Li4 Nd1 Pt2 in P42/mnm, tetragonal by PBEsol (remark: 4f moments left out) => net moment per formula unit 0.00 μB
Co3 F2 O10 Si4 in P-1, triclinic by r2SCAN+U+rVV10 (remark: the magnetic order is undecided) => net magnetic moment 9.00 μB/formula unit
Sc6 Se5 Si1 in C2/m, monoclinic by r2SCAN => net moment 0.00 μB/formula unit
Ca2BrCl3 in C2 by r2SCAN+rVV10 => total magnetic moment 0.00 μB per formula unit
Cl8 In3 Na3 V1 in R-3m, rhombohedral by r2SCAN+U+rVV10 => magnetic moment 3.0 μB/formula unit
Fe1 Mn3 Sb1 Sn1 in Pmm2, orthorhombic by r2SCAN => magnetic moment 0.00 μB/formula unit
S5 Sb1 Se1 in P1, triclinic by r2SCAN+rVV10 => net moment 0.00 μB per formula unit
Mn7In2O6 in C2/m by PBEsol (remark: another spin order may be lower) => total spin moment per formula unit 23.98 μB
Cs2 H1 Nb1 O3 in I4mm, tetragonal by r2SCAN => total spin moment per formula unit 0.00 μB
PbGeO3 (lead metagermanate) in R-3, rhombohedral by r2SCAN+rVV10 => magnetic moment per formula unit 0.00 μB
Ni2 Pb1 V1 in P4/nmm, tetragonal by r2SCAN => total spin moment per formula unit 0.00 μB
La2 Te1 Zn1 in Cmcm, orthorhombic by r2SCAN+rVV10 => net magnetic moment per formula unit 0.00 μB